Simulation summary

| Crystal | Symmetry | Theory | Daylight through a 10 nm film [%] | Width of hyperbolic range [eV] | Mean interband ε2 from 800 to 2500 nm |
|---|---|---|---|---|---|
| Y6Ge2BiTe3 | C2/m | r²SCAN+rVV10 | 40 | 0.00 | 3.2 |